Calculated properties

r2SCAN gives AlCu5Pd2 [#55] an EFG Vzz (Pd) of -3.61 ×10²¹ V/m², a Pd quadrupolar asymmetry parameter ηQ of 0.28, a size of the Pd NMR quadrupolar coupling CQ of 57.5 MHz, a highest Pd NQR frequency of 17.0 MHz, an EFG Vzz (Al) of 1.81 ×10²¹ V/m² and an Al quadrupolar asymmetry parameter ηQ of 0.08.
r2SCAN gives LiCa2Zn2P3 [P63/mmc] an EFG Vzz (Li) of 0.37 ×10²¹ V/m², a Li quadrupolar asymmetry parameter ηQ of 0.00, a size of the Li NMR quadrupolar coupling CQ of 0.362 MHz, a highest Li NQR frequency of 0.181 MHz, an EFG Vzz (Ca) of -0.41 ×10²¹ V/m² and a Ca quadrupolar asymmetry parameter ηQ of 0.00.
r2SCAN gives RhCoV2 [#123] an EFG Vzz (V) of 1.16 ×10²¹ V/m², a V quadrupolar asymmetry parameter ηQ of 0.04, a size of the V NMR quadrupolar coupling CQ of 1.46 MHz, a highest V NQR frequency of 0.312 MHz, an EFG Vzz (Co) of 2.14 ×10²¹ V/m² and a Co quadrupolar asymmetry parameter ηQ of 0.00.
r2SCAN gives Ag8Ca3 [#229] an EFG Vzz (Ca) of 0.60 ×10²¹ V/m², a Ca quadrupolar asymmetry parameter ηQ of 0.00, a size of the Ca NMR quadrupolar coupling CQ of 0.596 MHz and a highest Ca NQR frequency of 0.128 MHz.
r2SCAN predicts that TiYKO4 [#57] has an EFG Vzz (K) of 1.37 ×10²¹ V/m², a K quadrupolar asymmetry parameter ηQ of 0.10, a size of the K NMR quadrupolar coupling CQ of 1.99 MHz, a highest K NQR frequency of 0.997 MHz, an EFG Vzz (Y) of 9.67 ×10²¹ V/m² and an Y quadrupolar asymmetry parameter ηQ of 0.56.
r2SCAN+rVV10 gives TaCuRb2Te4 [#70] an EFG Vzz (Te) of 13.1 ×10²¹ V/m² and a Te quadrupolar asymmetry parameter ηQ of 0.34.
r2SCAN predicts that Sn9CaSr2 [#123] has an EFG Vzz (Sr) of 0.46 ×10²¹ V/m², a Sr quadrupolar asymmetry parameter ηQ of 0.00, a size of the Sr NMR quadrupolar coupling CQ of 3.41 MHz, a highest Sr NQR frequency of 0.568 MHz, an EFG Vzz (Ca) of -0.28 ×10²¹ V/m² and a Ca quadrupolar asymmetry parameter ηQ of 0.00.
r2SCAN predicts that Sc2Ag2CeS6 [#12] has an EFG Vzz (Ag) of -8.93 ×10²¹ V/m², an Ag quadrupolar asymmetry parameter ηQ of 0.52, an EFG Vzz (Ce) of 10.3 ×10²¹ V/m², a Ce quadrupolar asymmetry parameter ηQ of 0.25, an EFG Vzz (Sc) of 1.06 ×10²¹ V/m² and a Sc quadrupolar asymmetry parameter ηQ of 0.37.
r2SCAN gives InTi3CN [#164] an EFG Vzz (In) of -22.4 ×10²¹ V/m², an In quadrupolar asymmetry parameter ηQ of 0.00, a size of the In NMR quadrupolar coupling CQ of 419 MHz, a highest In NQR frequency of 69.8 MHz, an EFG Vzz (C) of 0.50 ×10²¹ V/m² and a C quadrupolar asymmetry parameter ηQ of 0.00.
r2SCAN gives Sn2MoTi5 [#139] an EFG Vzz (Mo) of 8.45 ×10²¹ V/m², a Mo quadrupolar asymmetry parameter ηQ of 0.04, a size of the Mo NMR quadrupolar coupling CQ of 4.49 MHz, a highest Mo NQR frequency of 1.35 MHz, an EFG Vzz (Sn) of -9.27 ×10²¹ V/m² and a Sn quadrupolar asymmetry parameter ηQ of 0.05.
r2SCAN gives IrRh3K4Se8 [#166] an EFG Vzz (Rh) of 2.25 ×10²¹ V/m² and a Rh quadrupolar asymmetry parameter ηQ of 0.04.
r2SCAN predicts that Ir4ScLa2As3 [#115] has an EFG Vzz (La) of 4.51 ×10²¹ V/m², a La quadrupolar asymmetry parameter ηQ of 0.07, a size of the La NMR quadrupolar coupling CQ of 22.5 MHz, a highest La NQR frequency of 4.82 MHz, an EFG Vzz (Sc) of 0.59 ×10²¹ V/m² and a Sc quadrupolar asymmetry parameter ηQ of 0.00.
r2SCAN gives Ta3LaO9 [#11] an EFG Vzz (La) of 16.1 ×10²¹ V/m², a La quadrupolar asymmetry parameter ηQ of 0.11, a size of the La NMR quadrupolar coupling CQ of 80.3 MHz and a highest La NQR frequency of 17.2 MHz.
r2SCAN predicts that Ga2Co3CrV2 [#224] has an EFG Vzz (V) of -0.73 ×10²¹ V/m², a V quadrupolar asymmetry parameter ηQ of 0.00, a size of the V NMR quadrupolar coupling CQ of 0.916 MHz, a highest V NQR frequency of 0.196 MHz, an EFG Vzz (Cr) of 0.00 ×10²¹ V/m² and an EFG Vzz (Co) of -1.45 ×10²¹ V/m².
r2SCAN+rVV10 gives NpCu2Na2Te4 [#2] an EFG Vzz (Na) of 0.41 ×10²¹ V/m², a Na quadrupolar asymmetry parameter ηQ of 0.74, a size of the Na NMR quadrupolar coupling CQ of 1.04 MHz, a highest Na NQR frequency of 0.566 MHz, an EFG Vzz (Cu) of -1.65 ×10²¹ V/m² and a Cu quadrupolar asymmetry parameter ηQ of 0.73.
r2SCAN predicts that GaRh3La2 [#166] has an EFG Vzz (La) of 9.53 ×10²¹ V/m², a La quadrupolar asymmetry parameter ηQ of 0.00, a size of the La NMR quadrupolar coupling CQ of 47.5 MHz, a highest La NQR frequency of 10.2 MHz, an EFG Vzz (Rh) of 13.8 ×10²¹ V/m² and a Rh quadrupolar asymmetry parameter ηQ of 0.50.
r2SCAN+U predicts that CuZnGe2O6 [C2/c] has an EFG Vzz (Cu) of 19.9 ×10²¹ V/m², a Cu quadrupolar asymmetry parameter ηQ of 0.00, a size of the Cu NMR quadrupolar coupling CQ of 106 MHz, a highest Cu NQR frequency of 53.0 MHz, an EFG Vzz (Zn) of -3.10 ×10²¹ V/m² and a Zn quadrupolar asymmetry parameter ηQ of 0.65.
r2SCAN+rVV10 gives Sc5BiTe4 [#71] an EFG Vzz (Bi) of -0.76 ×10²¹ V/m², a Bi quadrupolar asymmetry parameter ηQ of 0.60, a size of the Bi NMR quadrupolar coupling CQ of 7.79 MHz and a highest Bi NQR frequency of 1.26 MHz.
r2SCAN predicts that LuLaO3 [#167] has an EFG Vzz (La) of 24.4 ×10²¹ V/m², a La quadrupolar asymmetry parameter ηQ of 0.00, a size of the La NMR quadrupolar coupling CQ of 121 MHz, a highest La NQR frequency of 26.0 MHz, an EFG Vzz (Lu) of 10.4 ×10²¹ V/m² and a Lu quadrupolar asymmetry parameter ηQ of 0.00.
r2SCAN gives Ga2CoY [#65] an EFG Vzz (Y) of 3.79 ×10²¹ V/m², an Y quadrupolar asymmetry parameter ηQ of 0.19, an EFG Vzz (Co) of -5.27 ×10²¹ V/m², a Co quadrupolar asymmetry parameter ηQ of 0.28, a size of the Co NMR quadrupolar coupling CQ of 53.6 MHz and a highest Co NQR frequency of 11.4 MHz.
r2SCAN predicts that Ni12Ti3Sb [#123] has an EFG Vzz (Sb) of 4.19 ×10²¹ V/m², a Sb quadrupolar asymmetry parameter ηQ of 0.00, a size of the Sb NMR quadrupolar coupling CQ of 55.0 MHz and a highest Sb NQR frequency of 16.5 MHz.
r2SCAN predicts that ZnRu2P [#63] has an EFG Vzz (Ru) of -1.77 ×10²¹ V/m², a Ru quadrupolar asymmetry parameter ηQ of 0.63, a size of the Ru NMR quadrupolar coupling CQ of 19.7 MHz, a highest Ru NQR frequency of 5.53 MHz, an EFG Vzz (Zn) of 1.04 ×10²¹ V/m² and a Zn quadrupolar asymmetry parameter ηQ of 0.44.
r2SCAN gives K2Mg3SiP4 [C222] an EFG Vzz (K) of -0.98 ×10²¹ V/m², a K quadrupolar asymmetry parameter ηQ of 0.95, a size of the K NMR quadrupolar coupling CQ of 1.43 MHz, a highest K NQR frequency of 0.815 MHz, an EFG Vzz (Si) of 0.34 ×10²¹ V/m² and a Si quadrupolar asymmetry parameter ηQ of 0.04.
r2SCAN+rVV10 gives C12H12N4O8P2Zn2 [P21/c] an EFG Vzz (Zn) of 1.27 ×10²¹ V/m², a Zn quadrupolar asymmetry parameter ηQ of 0.71, a size of the Zn NMR quadrupolar coupling CQ of 3.74 MHz, a highest Zn NQR frequency of 1.04 MHz, an EFG Vzz (P) of 3.11 ×10²¹ V/m² and a P quadrupolar asymmetry parameter ηQ of 0.29.
r2SCAN predicts that AuNbB [#63] has an EFG Vzz (Nb) of 4.24 ×10²¹ V/m², a Nb quadrupolar asymmetry parameter ηQ of 0.98, a size of the Nb NMR quadrupolar coupling CQ of 32.8 MHz and a highest Nb NQR frequency of 5.02 MHz.
r2SCAN+U+rVV10 predicts that Pb2Mn3O8 [C2/m] has an EFG Vzz (Pb) of -26.0 ×10²¹ V/m² and a Pb quadrupolar asymmetry parameter ηQ of 0.19.
r2SCAN gives PtNiCuS4 [#74] an EFG Vzz (Cu) of 0.27 ×10²¹ V/m², a Cu quadrupolar asymmetry parameter ηQ of 0.75, a size of the Cu NMR quadrupolar coupling CQ of 1.43 MHz, a highest Cu NQR frequency of 0.780 MHz, an EFG Vzz (Ni) of -2.02 ×10²¹ V/m² and a Ni quadrupolar asymmetry parameter ηQ of 0.22.
r2SCAN gives Fe4MnNb [#216] an EFG Vzz (Nb) of 0.00 ×10²¹ V/m², an EFG Vzz (Mn) of 0.00 ×10²¹ V/m², an EFG Vzz (Fe) of -6.27 ×10²¹ V/m² and a Fe quadrupolar asymmetry parameter ηQ of 0.00.
r2SCAN+U+rVV10 gives CrNaRb2Br6 [#225] an EFG Vzz (Br) of 26.2 ×10²¹ V/m², a Br quadrupolar asymmetry parameter ηQ of 0.00, a size of the Br NMR quadrupolar coupling CQ of 195 MHz and a highest Br NQR frequency of 97.7 MHz.
r2SCAN gives SnRh6Ta [#123] an EFG Vzz (Ta) of -1.36 ×10²¹ V/m², a Ta quadrupolar asymmetry parameter ηQ of 0.00, a size of the Ta NMR quadrupolar coupling CQ of 104 MHz, a highest Ta NQR frequency of 22.3 MHz, an EFG Vzz (Sn) of 2.88 ×10²¹ V/m² and a Sn quadrupolar asymmetry parameter ηQ of 0.00.
r2SCAN+rVV10 predicts that ScAg2Te3 [#11] has an EFG Vzz (Sc) of 1.71 ×10²¹ V/m², a Sc quadrupolar asymmetry parameter ηQ of 0.70, a size of the Sc NMR quadrupolar coupling CQ of 9.12 MHz and a highest Sc NQR frequency of 1.85 MHz.
r2SCAN predicts that ZnRhNb2 [#47] has an EFG Vzz (Zn) of 3.70 ×10²¹ V/m², a Zn quadrupolar asymmetry parameter ηQ of 0.59, a size of the Zn NMR quadrupolar coupling CQ of 10.9 MHz and a highest Zn NQR frequency of 3.09 MHz.